Computed values

orthorhombic MgFeH4 (Cmcm, no. 63)
functional: r2SCAN meta-GGA
magnetic moment: 0.00 μB per atom

AgMgVO4 (Pnma)
functional: r2SCAN+rVV10
formation enthalpy: -2.26 eV per atom